DFT results

SrV₆O₁₁ in P2₁/m; r2SCAN+U; C44 106 GPa; C55 74.4 GPa; C66 83.7 GPa; C15 -10.3 GPa; C25 -2.3 GPa; C35 6.4 GPa
Rb₃TlNp₂S₆ in C2/m; r2SCAN+rVV10; formation energy relative to the convex hull 21 meV/atom; cohesive energy (E_coh) 4.34 eV atom⁻¹; D_calc 5.38 g/cc; formation energy E_f calculated with spin–orbit coupling (SOC) -1.557 eV atom⁻¹
ScRhAu₂ in I4/mmm; HSE06 (remark: doubtful: it includes the strain energy of another functional's geometry); formation energy per atom -0.73 eV atom⁻¹
SrMgAu₁₁ in C2/m; r2SCAN; Drude plasma frequency 5.16 eV; rms electron group velocity at EF 9.17 ×10⁵ m/s; bulk resistivity × electron mean free path 17.7 ×10⁻¹⁶ Ω m²; minimum plasma energy ħω_p 4.68 eV; max. plasma freq. 5.81 eV; best-axis ρλ 14.6 ×10⁻¹⁶ Ω m²
Bi₂Sb₂S₃Te₃, two-dimensional crystal; LAK; ionisation energy 5.37 eV
Y₂Pt₃AuSi₄ in P-4m2; r2SCAN; electronic DOS at the Fermi energy 0.35 per eV per atom
Ba₄Gd₂Cd₃S₁₀ in Cmc2₁; r2SCAN+rVV10; formation energy relative to the convex hull 7 meV/atom; cohesive energy (E_coh) 4.69 eV atom⁻¹; D_calc 5.07 g/cc
NiV₂Se₄ in C2/m; r2SCAN; solar absorptance αs (opaque) 59 %; T_vis of a 10 nm film 41 %; hyperbolic bandwidth 0.00 eV; mean imaginary dielectric constant ε₂ due to interband transitions at wavelengths of 800 to 2500 nm 14